DFT results

## NF3 (nitrogen trifluoride) in P-3, (01-11) surface
r²SCAN+rVV10 results
remark: perhaps lowered by a distortion
surface energy: 0.06 J/m²

## Ga3IrSc in Pm-3m
DFT-r2SCAN results
absorptive part of the interband relative permittivity at 0.5 eV: 65
absorptive part of the interband relative permittivity at 0.75 eV: 44
absorptive part of the interband relative permittivity at 1 eV: 27
absorptive part of the interband relative permittivity at 1.25 eV: 23
absorptive part of the interband relative permittivity at 1.5 eV: 21
absorptive part of the interband relative permittivity at 2 eV: 18

## DyCrO4 (dysprosium chromate) in I4_122
r²SCAN+U shifted to the HSE06 gap results
zero-frequency electronic refractive index: 2.16
high-frequency dielectric constant: 4.65
refractive index n (λ = 589 nm): 2.50
optical anisotropy Δn in the long-wavelength limit: 0.178
double refraction for 589 nm light: 0.160
direct-transition absorption onset at α = 1 × 10⁴ cm⁻¹: 2.32 eV

## CuPtY2 in Pmn2_1
DFT-r2SCAN results
spectral width of the hyperbolic regime: 0.00 eV
average interband ε₂ between 800 and 2500 nm: 41

## C2Fe4GeLu2Si in Cm
PBEsol+DMFT at 600 K with a fixed double counting, paramagnetic results
DMFT gap in the paramagnetic phase: 0.0 eV
DMFT quasiparticle mass enhancement m*/mb: 1.59
DMFT Sommerfeld coefficient per mole of formula units: 39.7 mJ/(mol K²)
largest equal-time local moment ⟨m_z²⟩^(1/2) from dynamical mean-field theory (DMFT): 1.85 μ_B
largest dynamically screened local magnetic moment along a single axis in the paramagnetic phase (DMFT): 0.59 μ_B

## BeZnGe2As4 in I-4, As vacancy
r²SCAN with HSE06 band edges results
remark: further charges may be stable
zero-phonon line for electron capture in charge state 0: 0.80 eV
relaxation energy E_rel (electron capture, initial charge 0): 0.20 eV
average vibrational quantum for electron capture by a centre of charge 0: 26 meV
Huang–Rhys factor S (lower bound, electron capture, q = 0): 7.6
classical electron capture barrier for charge state 0: 0.46 eV
emission peak energy for radiative electron capture in charge state 0: 0.60 eV

## NaCl-type mercury telluride, 3 GPa
DFT-r2SCAN results
density of electronic states g(E) within roughly 0.2 eV on either side of the Fermi level: 0.541 states/eV per atom
mean carrier speed at the Fermi energy: 8.357 10⁵ m/s

## 4H-silicon carbide
DFT-r2SCAN results
mean coefficient of linear thermal expansion at 100 K: 0.2 10⁻⁶/K
mean coefficient of linear thermal expansion at 200 K: 1.2 10⁻⁶/K
mean coefficient of linear thermal expansion at 300 K: 2.5 10⁻⁶/K
mean coefficient of linear thermal expansion at 400 K: 3.4 10⁻⁶/K
mean coefficient of linear thermal expansion at 500 K: 4.0 10⁻⁶/K
mean coefficient of linear thermal expansion at 700 K: 4.6 10⁻⁶/K
lab value: linear thermal expansion coefficient = 4 10⁻⁶/K (4H)

## Cl4F2Rb2W in C2/m
r²SCAN+U+rVV10 results
E_hull: 6 meV/atom
density: 4.14 g cm⁻³

## CdCl6PuTl in P-31c
r²SCAN+rVV10 results
E_hull: 68 meV/atom
atomisation energy per atom: 3.51 eV atom⁻¹
density: 4.60 g cm⁻³
formation energy with SOC: -1.782 eV atom⁻¹

## Mg4Ga5 in C2/m
DFT-r2SCAN results
unscreened plasma frequency: 5.93 eV
√⟨v_F²⟩: 9.60 ×10⁵ m/s
ρ0λ product: 14.3 ×10⁻¹⁶ Ω m²
smallest intraband plasma frequency: 5.16 eV
largest principal plasma frequency: 6.69 eV
best-axis ρλ: 11.6 ×10⁻¹⁶ Ω m²

## Cu2ZnSi0.083Ge0.917Te4 in I-42m, random alloy
r²SCAN+rVV10 results
cell volume per atom: 26.7 A^3/atom